DFT results

InCu2Sc2 in P4/mbm by DFT-r2SCAN → minimum plasma energy over polarizations 2.88 eV, second-highest principal plasma energy divided by the highest 0.49
ZnCuSe2 in P3m1 by DFT-r2SCAN → minimum plasma energy over polarizations 0.13 eV, second-highest principal plasma energy divided by the highest 1, α_sol (flat surface) 58 %, light transmittance τ_v of a layer of thickness 10 nm under daylight illumination 91 %, plasmonic FOM (−Re ε/Im ε) at 633 nm 0.00, reflectivity R(λ = 633 nm) 6 %